First-principles data

r2SCAN+rVV10 predicts that amorphous Ca-doped SiO2 (6 cation % Ca) (remark: a learned potential made the glass) has a density of 2.35 g/cm³.
r2SCAN+rVV10 gives a neutral Co antisite on the Zr site (Co_Zr) (site 1 of 2) in orthorhombic HfZr3Co4 (Pmmm, orthorhombic) (32-atom supercell) a density of states within about 0.4 eV of the Fermi level of 0.505 states/eV per atom, a spin polarisation near the Fermi level of 55.54 %, a net spin moment of the cell of 17.61 μB and a largest spin moment on one atom of 2.140 μB.